{"formula": "hexagonal La3IrIn3Si2", "sg": "P-62m, no. 189", "xc": "DFT (r2SCAN)", "CIELAB lightness L*": 76, "a*": 3, "b*": -3, "C*": 4}
{"formula": "HoP", "sg": "Fm-3m", "case": "electrons", "xc": "hybrid DFT (HSE06)", "max. power factor/τ (T = 300 K) [×10¹⁰ W/(m K² s)]": 2.9, "max. power factor/τ (T = 600 K) [×10¹⁰ W/(m K² s)]": 10, "max. power factor/τ (T = 900 K) [×10¹⁰ W/(m K² s)]": 21}
{"formula": "monoclinic Ba6RhPd", "sg": "C2/m, no. 12", "xc": "r²SCAN+rVV10", "remark": "metallic, and in good metals electrons carry most of the heat", "B/G ratio": 1.57, "longitudinal elastic wave velocity (vl) [km/s]": 2.30, "shear sound velocity [km/s]": 1.35, "vm [km/s]": 1.50, "Debye temperature [K]": 123, "minimum phonon thermal conductivity [W m⁻¹ K⁻¹]": 0.21}
{"formula": "orthorhombic copper germanium telluride (121)/tetragonal Pt3Ge(101) interface", "xc": "r²SCAN+rVV10", "ideal work of separation (W_sep) [J m-2]": 1.62, "d_min (film–substrate) [angstrom]": 2.50, "contact potential difference [eV]": -0.42}
{"formula": "tetragonal Fe8Si", "sg": "I4/mmm, no. 139", "xc": "PBEsol+DMFT", "largest lasting magnetic moment of any d shell in the paramagnetic regime [Bohr magnetons]": 0.696, "largest equal-time local magnetic moment of any d shell [Bohr magnetons]": 1.913, "mass enhancement m*/m": 1.846}
{"formula": "tetragonal Cs4VCl6", "sg": "P4/mnc, no. 128", "xc": "r²SCAN+U+rVV10", "average volume per atom [Å³ per atom]": 35.3}
{"formula": "triclinic C10H15Cl2CrO", "sg": "P-1, no. 2", "xc": "r²SCAN+rVV10", "absolute value of the nuclear quadrupole coupling constant of oxygen [MHz]": 3.55, "highest O NQR frequency [MHz]": 1.06}
{"formula": "NiAs-type TiSe", "case": "-2% biaxial strain parallel to (11-20)", "xc": "hybrid DFT (HSE06)", "remark": "doubtful", "average Fermi velocity [10⁵ m/s]": 3.368}
{"formula": "rhombohedral Ba2YbBiO6", "sg": "R-3, no. 148", "case": "neutral missing Ba atom (VBa), calculated in a cell of 30 atoms", "xc": "hybrid DFT (HSE06)", "DOS near EF (about ±0.4 eV) [states/eV per atom]": 0.393}
{"formula": "tetragonal Li4Y3InF16", "sg": "P-4, no. 81", "xc": "DFT (r2SCAN)", "magnetic moment [Bohr magnetons per atom]": 0.00}
{"formula": "orthorhombic MgMnO3", "sg": "Pnma, no. 62", "case": "temperature: 300 K", "xc": "r²SCAN+U", "size of cubic forces relative to harmonic forces in per cent for classical thermal motion": 13, "percent of heat-carrying phonon scattering due to four-phonon processes": 17, "wave-like tunneling share of κL in percent": 11}
{"formula": "tetragonal Ba2TaS2Se2", "sg": "I4/mmm, no. 139", "case": "neutral missing Se atom (VSe), 35-atom cell, μi = μi(pure element)", "xc": "PET-OMat-S (machine-learned potential)", "E_form [eV]": 2.70}